Compound  Space group  Method  Result
ZrTi₄Ir  C2/m  r2SCAN  C46 7.4 GPa
Sc6PdZn5  Cmmm  r2SCAN  average atomic basin volume of scandium from Bader analysis 12.0 Å³; average atomic basin volume of palladium from Bader analysis 28.1 Å³; average atomic basin volume of zinc from Bader analysis 24.0 Å³